## C12H2AgCl2N4 in P2/c
r2SCAN+rVV10 results
interband ε2 (3 eV): 5.6
interband ε2 (5 eV): 3.5

## hexagonal La3In in P63/mmc, hexagonal
DFT-r2SCAN results
interband ε2 (3 eV): 12
interband ε2 (5 eV): 5.0

## monoclinic Sr2Au2Sb in C2/m, monoclinic
r2SCAN+rVV10 results
interband ε2 (3 eV): 9.7
interband ε2 (5 eV): 5.0

## Ca2YZrAs4 in P2/m
DFT-r2SCAN results
interband ε2 (0.5 eV): 13
interband ε2 (0.75 eV): 18
interband ε2 (1 eV): 10
interband ε2 (1.25 eV): 13
interband ε2 (1.5 eV): 12
interband ε2 (2 eV): 10

## tetragonal Ba4Mg3Al in P4/mmm, tetragonal
DFT-r2SCAN results
interband ε2 (0.5 eV): 60
interband ε2 (0.75 eV): 43
interband ε2 (1 eV): 19
interband ε2 (1.25 eV): 14
interband ε2 (1.5 eV): 12
interband ε2 (2 eV): 14

## Ca2Zn6Ga in P-3m1
DFT-r2SCAN results
interband ε2 (0.5 eV): 89
interband ε2 (0.75 eV): 74
interband ε2 (1 eV): 53
interband ε2 (1.25 eV): 47
interband ε2 (1.5 eV): 34
interband ε2 (2 eV): 15

## tetragonal Y3Ag2Au in P4/mmm, tetragonal
DFT-r2SCAN results
interband ε2 (0.5 eV): 56
interband ε2 (0.75 eV): 53
interband ε2 (1 eV): 24
interband ε2 (1.25 eV): 10
interband ε2 (1.5 eV): 6.4
interband ε2 (2 eV): 5.6

## PrNiGe in Pnma
DFT-r2SCAN results
interband ε2 (0.5 eV): 36
interband ε2 (0.75 eV): 23
interband ε2 (1 eV): 20
interband ε2 (1.25 eV): 22
interband ε2 (1.5 eV): 17
interband ε2 (2 eV): 15

## tetragonal K2Au in I4/mcm, tetragonal
DFT-r2SCAN results
interband ε2 (0.5 eV): 7.9
interband ε2 (0.75 eV): 9.0
interband ε2 (1 eV): 12
interband ε2 (1.25 eV): 8.2
interband ε2 (1.5 eV): 3.8
interband ε2 (2 eV): 2.1

## monoclinic LaCoAl in P21/c, monoclinic
DFT-r2SCAN results
interband ε2 (0.5 eV): 55
interband ε2 (0.75 eV): 36
interband ε2 (1 eV): 24
interband ε2 (1.25 eV): 21
interband ε2 (1.5 eV): 22
interband ε2 (2 eV): 19

## rhombohedral La8Ir3Au3N in R-3m, rhombohedral
DFT-r2SCAN results
interband ε2 (0.5 eV): 66
interband ε2 (0.75 eV): 42
interband ε2 (1 eV): 29
interband ε2 (1.25 eV): 23
interband ε2 (1.5 eV): 16
interband ε2 (2 eV): 8.0

## tetragonal Ti2NbMn in P4/mmm, tetragonal
DFT-r2SCAN results
interband ε2 (3 eV): 25
interband ε2 (5 eV): 9.6

## trigonal MgHfPd2Ga2 in P-3m1, trigonal
DFT-r2SCAN results
interband ε2 (0.5 eV): 64
interband ε2 (0.75 eV): 23
interband ε2 (1 eV): 14
interband ε2 (1.25 eV): 9.2
interband ε2 (1.5 eV): 11
interband ε2 (2 eV): 14

## orthorhombic MoPt5 in Cmmm, orthorhombic
DFT-r2SCAN results
interband ε2 (3 eV): 21
interband ε2 (5 eV): 6.1

## hexagonal LuRu3B2 in P6/mmm, hexagonal
DFT-r2SCAN results
interband ε2 (0.5 eV): 55
interband ε2 (0.75 eV): 40
interband ε2 (1 eV): 51
interband ε2 (1.25 eV): 46
interband ε2 (1.5 eV): 22
interband ε2 (2 eV): 16

## Sr3N2 in R-3
DFT-r2SCAN results
interband ε2 (0.5 eV): 2.3
interband ε2 (0.75 eV): 2.7
interband ε2 (1 eV): 2.7
interband ε2 (1.25 eV): 2.8
interband ε2 (1.5 eV): 3.3
interband ε2 (2 eV): 5.3

## hexagonal Ba2Au2SnP in P-6m2, hexagonal
DFT-r2SCAN results
interband ε2 (3 eV): 8.5
interband ε2 (5 eV): 6.5

## Ti3Ni4Ga in P4/mmm
DFT-r2SCAN results
interband ε2 (3 eV): 18
interband ε2 (5 eV): 8.4

## rhombohedral Ca2Mg2Zn15 in R-3m, rhombohedral
DFT-r2SCAN results
interband ε2 (3 eV): 12
interband ε2 (5 eV): 3.3

## tetragonal Sc2CrRh5B2 in P4/mbm, tetragonal
DFT-r2SCAN results
interband ε2 (3 eV): 14
interband ε2 (5 eV): 11